Simulation summary

| formula | space group | method | √⟨u_c²⟩ of S at 298 K [Å] | u_rms,⊥c(S, 298 K) [Å] |
|---|---|---|---|---|
| Al1 Gd3 S7 Zn1 | P63 | r2SCAN meta-GGA | 0.097 | 0.093 |